{"compound": "C15 TaV₂", "method": "DFT (r2SCAN)", "crystallographic density Dx [g/cc]": 10.50, "energy above the convex hull of competing phases [meV atom⁻¹]": 15, "crystal binding energy relative to isolated atoms [eV per atom]": 5.85, "D(EF) [per eV per atom]": 1.72}
{"compound": "Ge₀.₀₆Si₀.₀₈Se₀.₇₂S₀.₁₄ glass", "method": "r2SCAN with HSE06's shift", "remark": "a learned potential made the glass", "RI at 1550 nm": 2.352}